Simulation summary

Formula	Space group	System	Theory	Remark	Result
ScMg4Ga5	P4/mmm	-	DFT (r2SCAN)	-	resistivity times mean free path along worst axis 12.6 ×10⁻¹⁶ Ω m²
strontium orthogermanate	Ama2	-	GW (G0W0@r²SCAN)	-	calculated least direct gap 5.95 eV; quasiparticle weight at valence top 0.79; quasiparticle weight at conduction bottom 0.85; calculated band gap with spin-orbit coupling 5.95 eV; calculated least direct gap with spin-orbit coupling 5.95 eV
copper germanate	P21/c	T/K = 300	DFT (r2SCAN)	-	frequency below which heat is carried (50%) 80 cm-1; frequency below which heat is carried (90%) 212 cm-1
rock-salt SrO	Fm-3m	+3.6% shear strain between [001] and [110]	PET-OMAD-S (machine-learned potential)	-	lowest optical phonon at the zone centre (negative if imaginary) 194.3 cm⁻¹
Hf2PSe2	R-3m	2D slab, 1 monolayer	MACE-MPA-0 (machine-learned potential)	doubtful: it includes the strain energy of another functional's geometry	energy of formation -1.34 eV per atom
LaZn3Ga	I4mm	-	DFT (r2SCAN)	-	plasma frequency 5.39 eV; rms Fermi velocity 7.70 ×10⁵ m/s; resistivity times mean free path 13.6 ×10⁻¹⁶ Ω m²; lowest plasma frequency 5.32 eV; highest plasma frequency 5.53 eV; resistivity times mean free path along best axis 13.3 ×10⁻¹⁶ Ω m²
Tl2NiPd3Se6	P-3m1	-	DFT (r2SCAN)	-	hole mass (in the ab plane) 0.42 m_e; hole mass (along c) 0.18 m_e
V2Ni9Sn	P4/mmm	-	DFT (r2SCAN)	-	log moment slope with log volume 2.75; hydrostatic bulk modulus 212 GPa
KBiP2S7(100) slab	P21/c	S termination above S and BiS	r²SCAN+rVV10	-	outer atoms move out from slab middle (S) 0.03 Å
Tb4Bi3(100) slab	I-43d	2 Tb termination above 2 Bi	r²SCAN+rVV10	-	work function 3.16 eV
Ti4WRu5	P4/mmm	-	DFT (r2SCAN)	-	volume 14.4 Å³ per atom
CaFe2O4-type strontium yttrium oxide	-	electron transport	r²SCAN + spin-orbit coupling	-	Seebeck coefficient at 600 K (doping 1e+18 per cm³) -565 μV/K; Seebeck coefficient at 600 K (doping 1e+19 per cm³) -368 μV/K; Seebeck coefficient at 600 K (doping 1e+20 per cm³) -182 μV/K; Seebeck coefficient at 600 K (doping 1e+21 per cm³) -47 μV/K